Calculated properties

Lu3NbO7 (P-1, #2), holes in the valence band by HSE06 + spin-orbit coupling → Seebeck coefficient at 900 K (doping 1e+18 per cm³) 797 μV/K, Seebeck coefficient at 900 K (doping 1e+19 per cm³) 599 μV/K, Seebeck coefficient at 900 K (doping 1e+20 per cm³) 401 μV/K, Seebeck coefficient at 900 K (doping 1e+21 per cm³) 207 μV/K
WS2(0001)/MgF2(101) interface by r2SCAN+rVV10 with HSE06 band edges → valence offset (film less substrate) 5.18 eV, conduction offset (film less substrate) -2.95 eV